With DFT-r2SCAN, we obtain for rhombohedral Sc4AgAu2Ga in R-3m an energy above hull of 20 meV/atom, a cohesive energy of 4.25 eV/atom, a states at Fermi level of 0.61 per eV per atom, an unenhanced Sommerfeld coefficient of 11.52 mJ/(mol K²), a density of 8.05 g/cm³ and a formation energy with spin-orbit coupling of -0.687 eV/atom.
With DFT-r2SCAN, we obtain for rhombohedral Y3Co8Al in R3m an energy above hull of 87 meV/atom, a cohesive energy of 4.60 eV/atom, a states at Fermi level of 0.97 per eV per atom, an unenhanced Sommerfeld coefficient of 27.5 mJ/(mol K²) and a density of 7.17 g/cm³.
With DFT-r2SCAN, we obtain for orthorhombic La2AuGa in Amm2 an energy above hull of 52 meV/atom, a cohesive energy of 4.27 eV/atom, a states at Fermi level of 0.79 per eV per atom, an unenhanced Sommerfeld coefficient of 7.44 mJ/(mol K²), a density of 8.08 g/cm³ and a formation energy with spin-orbit coupling of -0.762 eV/atom.
Calculations on Ba2Ca4Bi3F2 in I4/mmm with r²SCAN+rVV10 yield an energy above hull of 54 meV/atom, a cohesive energy of 3.98 eV/atom, a states at Fermi level of 0.33 per eV per atom, an unenhanced Sommerfeld coefficient of 8.6 mJ/(mol K²), a density of 5.64 g/cm³ and a formation energy with spin-orbit coupling of -1.898 eV/atom.